DFT results

DFT (r2SCAN) gives a (001) slab of orthorhombic Sr$_2$CaMoO$_6$ in Pmmn, #59 (terminated by half a layer of O over 2 Sr, from the bulk band edges) an E$_{vac}$ − E$_{CBM}$ of 3.59 eV.
r²SCAN+U+rVV10 gives orthorhombic CrF$_5$ (chromium(V) fluoride) in Pnma, #62 an electron effective mass of 49.00 mₑ.
hybrid DFT (HSE06) gives a Nb-on-Hf substitution paired with a Ba-on-Hf substitution in monoclinic hafnium(IV) oxide in P2$_1$/c, #14 (remark: the host may rearrange around Ba_Hf–Nb_Hf(+2); a lower state of Ba_Hf–Nb_Hf(+2) may be missing; the host may rearrange around Ba_Hf(+1); a lower state of Ba_Hf(+1) may be missing) a binding energy E$_b$ (positive if bound) for Ba$_\text{Hf}$[+] + Nb$_\text{Hf}$[+] ⇌ (Ba$_\text{Hf}$–Nb$_\text{Hf}$)[2+] of 0.19 eV.
r²SCAN+rVV10 predicts that monoclinic InSbSeS$_2$ in P2$_1$/m, #11 has a calculated electronic band gap of 1.30 eV.
r²SCAN+rVV10 gives tetragonal ZrO$_2$ (001) on Sr$_3$V$_2$O$_8$ (01$\bar{1}$2) a work of separation of 0.948 J m⁻², a minimum atom–atom distance between film and substrate of 2.09 angstrom and an interface dipole (ID) of 1.64 eV.
DFT (r2SCAN) gives Co4ZnGa5 in P4/mmm an average Co Bader charge of -0.31 e, an average Zn Bader charge of 0.04 e and an average Ga Bader charge of 0.24 e.
DFT (r2SCAN) predicts that LaIrGaSi in Cmcm has a Debye characteristic temperature from elastic data of 247.9 K.
r²SCAN+U+rVV10 gives HgWCl4 in P-1 an electron effective mass at 18° from the a axis of 1.6 mₑ, an electron effective mass at 11° from [01$\bar{1}$] of 5.9 mₑ and an electron effective mass at 21° from [1$\bar{1}$$\bar{1}$] of 21 mₑ.